compound, symmetry, method, result
Hf₂TaC₂N, "P3̄m1, #164", DFT (PBEsol), unit-cell volume (6 atoms) 68.94 Å³
Pd₃Au₂Al intermetallic, "Cmmm, #65", DFT (r2SCAN), unit-cell volume 372.6 Å³; number of atoms in the cell 24